formula; symmetry; theory; remark; result
Co1 Rh1 Ru1; P3m1, #156; WC; another spin order may be lower; total magnetic moment 1.35 μB/formula unit
Co8 Ge1; I4/mmm, #139; PBEsol; -; magnetic moment per formula unit 11.15 μB
Fe5Co4Al; P4/nmm; r²SCAN; -; magnetic moment per formula unit 20.23 μB
Co1 Cr1 Cu1 S4; P222, #16; N12-SX; another spin order may be lower; total spin moment per formula unit 2.00 μB
Co1 Cu1 Ir1 Ti1; F4̄3m, #216; revTPSS; another spin order may be lower; magnetic moment 1.28 μB per formula unit
Nb5 O13 Rb1; Pbcm, #57; r²SCAN; -; total magnetic moment per formula unit 0.00 μB
B1 Fe15 Mn40; P1, #1; r²SCAN; -; magnetic moment per formula unit 2.63 μB
Bi4MnTe7; C2/m; r2SCAN+rVV10; -; magnetic moment 0.00 μB per formula unit
Mo1 O6 Ra2 Sr1; R3̄, #148; HSE06; -; net moment 0.00 μB/formula unit
B24 Co35 Nb1 Y12; Cmmm, #65; r²SCAN; the magnetic order is undecided; magnetic moment per formula unit 1.02 μB
Co2 Ga1 Li1 O4; I4̄2m, #121; HSE06; not the ground state; magnetic moment 6.0 μB per formula unit
Be1 Mn1 Ni2; Fm3̄m, #225; r²SCAN; -; magnetic moment 4.91 μB per formula unit
NbW3Co8; P-4m2; r2SCAN+rVV10; another spin order may be lower; net magnetic moment 15.71 μB per formula unit
Ag1 Au5 Si1; P4/mmm, #123; r2SCAN+D4; -; net magnetic moment 0.00 μB/formula unit
Am1 At1 Na2 O6; R3̄, #148; r²SCAN; -; total magnetic moment per formula unit 0.00 μB
Ta4GaC3; P63/mmc; r²SCAN; -; net magnetic moment 0.00 μB/formula unit